Task: estimate the r2SCAN meta-GGA result for La2Ga3Ge [P-6m2].
Answer: energy above hull 15 meV/atom, cohesive energy 4.21 eV/atom, states at Fermi level 0.41 per eV per atom, unenhanced Sommerfeld coefficient 5.82 mJ/(mol K²) and density 6.58 g/cm³

Q: What does r2SCAN meta-GGA give for Al<sub>3</sub>IrZr<sub>2</sub> [P6<sub>3</sub>/mmc, #194]?
A: The energy above hull is 11 meV/atom, the cohesive energy is 5.72 eV/atom, the states at Fermi level is 0.53 per eV per atom, the unenhanced Sommerfeld coefficient is 7.44 mJ/(mol K²), the density is 7.40 g/cm³ and the formation energy with spin-orbit coupling is -0.838 eV/atom.

Q: What does r2SCAN meta-GGA give for NiMg<sub>4</sub> [I4/m, #87]?
A: The energy above hull is 21 meV/atom, the cohesive energy is 2.35 eV/atom, the states at Fermi level is 0.33 per eV per atom, the unenhanced Sommerfeld coefficient is 3.85 mJ/(mol K²) and the density is 2.79 g/cm³.

Task: estimate the r2SCAN meta-GGA result for Ca2Pt2Ge [C2/c].
Answer: energy above hull 0.0 meV/atom, cohesive energy 4.91 eV/atom, states at Fermi level 0.46 per eV per atom, unenhanced Sommerfeld coefficient 5.40 mJ/(mol K²), density 8.57 g/cm³ and formation energy with spin-orbit coupling -1.009 eV/atom

Q: What does r2SCAN meta-GGA give for Fe<sub>5</sub>Mn<sub>3</sub> [Pmm2, #25]?
A: The energy above hull is 64 meV/atom, the cohesive energy is 4.06 eV/atom, the states at Fermi level is 0.76 per eV per atom, the unenhanced Sommerfeld coefficient is 14.40 mJ/(mol K²) and the density is 7.47 g/cm³.

Q: What does r2SCAN meta-GGA give for Zr<sub>3</sub>HfN<sub>2</sub> [P-3m1, #164]?
A: The energy above hull is 29 meV/atom, the cohesive energy is 6.85 eV/atom, the states at Fermi level is 0.68 per eV per atom, the unenhanced Sommerfeld coefficient is 9.66 mJ/(mol K²), the density is 8.24 g/cm³ and the formation energy with spin-orbit coupling is -1.347 eV/atom.

Task: estimate the r2SCAN meta-GGA result for TaAs [I41md].
Answer: energy above hull 0.0 meV/atom, cohesive energy 6.05 eV/atom, states at Fermi level 0.05 per eV per atom, unenhanced Sommerfeld coefficient 0.22 mJ/(mol K²), density 12.25 g/cm³ and formation energy with spin-orbit coupling -0.636 eV/atom

Task: estimate the r2SCAN meta-GGA result for RuNiTa<sub>6</sub> [Pm-3, #200].
Answer: energy above hull 72 meV/atom, cohesive energy 7.52 eV/atom, states at Fermi level 0.63 per eV per atom, unenhanced Sommerfeld coefficient 11.92 mJ/(mol K²), density 15.57 g/cm³ and formation energy with spin-orbit coupling -0.188 eV/atom